Computed values

Q: What does AMSET (r²SCAN's bands fitted to HSE06's, with spin-orbit coupling) give for GeO2 (I41/amd) (temperature: 300, bands: hse06, carriers: electrons, doping: 19)?
A: The Seebeck coefficient calculated with AMSET at 300 K and an electron concentration of 10¹⁹ cm⁻³ is -128 μV K⁻¹, the n-type PF_max at 300 K calculated with AMSET is 4.4 μW/(cm K²), the n-type PF_max at 300 K (AMSET, best axis) is 4.6 μW/(cm K²), the n-type power factor anisotropy at 300 K (AMSET, best-axis peak over worst-axis value at the same doping) is 1.1 and the maximum figure of merit zT under electron doping at 300 K using an assumed lattice thermal conductivity is 0.13.